Simulation summary

BaPtP (P-6m2, #187) / r2SCAN / Vzz at the Ba nucleus: -13.1 ×10²¹ V/m² / barium electric field gradient (EFG) asymmetry parameter: 0.00 / Ba quadrupolar coupling constant CQ (absolute value): 74.9 MHz / highest nuclear quadrupole resonance frequency of barium: 37.5 MHz / Vzz at the P nucleus: -5.30 ×10²¹ V/m² / phosphorus electric field gradient (EFG) asymmetry parameter: 0.00
YNi4Ga (P-6m2, #187) / r2SCAN / ⟨V_Bader⟩(Y): 14.6 Å3 / ⟨V_Bader⟩(Ni): 13.8 Å3 / ⟨V_Bader⟩(Ga): 13.6 Å3
Zn8Se7S (F-43m, #216) / GW (G₀W₀@r²SCAN) / computed band gap: 2.75 eV
AgAuIn2O4 (P-6m2, #187), vacancy on the O sublattice, chemical potentials fixed by equilibrium with the decomposition products, lattice site 2h (1/3, 2/3, 0.34) / r²SCAN with HSE06 band edges (remark: further charges may be stable) / E_form at the VBM (q = +1): 2.86 eV / E_form at the VBM (q = 0): 2.34 eV
La6Zn5Ga (Cmmm, #65) / r2SCAN / interband imaginary permittivity ε″ at 0.5 eV: 37 / interband imaginary permittivity ε″ at 0.75 eV: 26 / interband imaginary permittivity ε″ at 1 eV: 33 / interband imaginary permittivity ε″ at 1.25 eV: 37 / interband imaginary permittivity ε″ at 1.5 eV: 30 / interband imaginary permittivity ε″ at 2 eV: 21
Zr(C2O4)(OH)2 (C2/c, #15), absolute temperature 300 K / r2SCAN / cubic anharmonic force as a percentage of the harmonic force at classical thermal displacements: 13
C14H23NOSi (P-1, #2) / r²SCAN+rVV10 / C44: 3.7 GPa / C55: 7.4 GPa / C66: 5.1 GPa / C14: -0.1 GPa / C15: 0.7 GPa / C16: 0.0 GPa
SrLaZnTl (F-43m, #216) / r2SCAN / ρ_calc: 6.81 g/cm3 / cohesive energy (E_coh): 2.71 eV/atom / density of states at the Fermi level: 0.395 per eV per atom
Mn4O7F (P2_1, #4) / r²SCAN+U / resistivity–mean free path product along the worst axis: 369 ×10⁻¹⁶ Ω m² / current spin polarization: 100 %
Au3Cd2 (I4/mmm, #139) / PET-OMAD-S (machine-learned potential) (remark: doubtful: it relaxed to a cell whose proportions differ from the given one's by over 8%) / atomic volume: 17.9 Å³ per atom
CoRh5Ir2 (I4/mmm) / r2SCAN / mean net atomic charge of Co from Bader analysis: 0.47 e / mean net atomic charge of Rh from Bader analysis: -0.06 e / mean net atomic charge of Ir from Bader analysis: -0.09 e
Ag3PSe4 (Pmn2_1, #31) / r²SCAN+rVV10 / magnetic moment per atom: 0.00 Bohr magnetons per atom
Y2PtSi3 (Fmmm, #69) / r2SCAN / shear modulus μ: 74.3 GPa / Young's modulus of elasticity: 184 GPa / Poisson's coefficient ν: 0.24 / ρ_calc: 6.49 g/cm3 / incompressibility K: 112 GPa / Ranganathan–Ostoja-Starzewski anisotropy index: 0.32
defect chalcopyrite CdGa2S4 (I-4, #82) / r2SCAN / incompressibility K: 43.6 GPa
Mg3Cd2ZnS6 (P-4m2, #115) / PBEsol / mh* (harmonic average over directions): 0.510 m_0 / VRH shear modulus G: 19.46 GPa / Hill-averaged Young's modulus: 52.83 GPa / C11: 95.24 GPa / C12: 36.03 GPa
Ni3Pt2Au (P4/mmm) / r2SCAN / free-carrier plasma energy without interband screening: 6.18 eV / minimum principal-axis bare plasma energy ħω_p,min: 5.70 eV / localized surface plasmon resonance quality factor −ε1/ε2 at 633 nm: 0.78 / total solar absorptance of an opaque surface: 27 % / daylight transmittance of a 10 nm film: 23 % / hyperbolic bandwidth: 0.00 eV